Calculated properties

## SrLaZnRuO₆ [No. 7]
r²SCAN results
total magnetic moment per formula unit: 0.00 μB

## Ga₃AlO₄F₄ [No. 5]
optB86b-vdW results
total magnetic moment per formula unit: 0.00 μB

## Ti₄Ni₃Sn₄ [No. 215]
r²SCAN results
total magnetic moment per formula unit: 0.00 μB

## Co3Pd5 [Cmmm]
r²SCAN results
total magnetic moment per formula unit: 7.67 μB

## MgCu₂WO₆ [No. 146]
LDA+SOC results
remark: another spin order may be lower
total magnetic moment per formula unit: 1.77 μB

## Th₂N₂Te [No. 139]
HSEsol results
total magnetic moment per formula unit: 0.00 μB

## La₂MnNbO₆ [No. 14]
r²SCAN results
total magnetic moment per formula unit: 4.0 μB

## CuMn2F6 [P2/c]
r2SCAN+U results
total magnetic moment per formula unit: 9.0 μB